[EAM (force field)] NiW₄ (I4/m): single-crystal elastic constant C44 = 129.1 GPa, Voigt-Reuss-Hill Poisson ratio ν_VRH = 0.277, vL (polycrystal) = 4.724 km/s, isotropic aggregate VS = 2.622 km/s, Debye characteristic temperature from elastic data = 350.6 K
[SevenNet-l3i5 (machine-learned potential)] Zn₄SnMgO₆ (P3): single-crystal elastic constant C44 = 27.90 GPa, Voigt-Reuss-Hill Poisson ratio ν_VRH = 0.350, vL (polycrystal) = 5.187 km/s, isotropic aggregate VS = 2.489 km/s, Debye characteristic temperature from elastic data = 349.9 K
[PET-OMat-S (machine-learned potential)] FePb₂O₂F₂ (I4/mmm): single-crystal elastic constant C44 = 23.16 GPa, Voigt-Reuss-Hill Poisson ratio ν_VRH = 0.347, vL (polycrystal) = 4.026 km/s, isotropic aggregate VS = 1.947 km/s, Debye characteristic temperature from elastic data = 257.5 K
[DFT-PBEsol] LiRuPdIn (F-43m): single-crystal elastic constant C44 = 70.65 GPa, Voigt-Reuss-Hill Poisson ratio ν_VRH = 0.343, vL (polycrystal) = 4.655 km/s, isotropic aggregate VS = 2.274 km/s, Debye characteristic temperature from elastic data = 309.4 K